{"compound": "Ta2Ni", "space_group": "P4/nmm, no. 129", "method": "DFT (r2SCAN)", "volume of the conventional unit cell (6 atoms) [Å³]": 93.05, "volume per atom [Å³]": 15.51}